First-principles data

[HSE06@PBE] lutetium fluoride (Pm-3m, #221), under uniaxial strain of +2.4% in the [001] direction, other dimensions fixed: calculated smallest direct gap = 9.514 eV
[r2SCAN] Sr2Cu2Zn (Immm, #71): phonon energy below which half of the resistivity at 77 K lies = 8.4 meV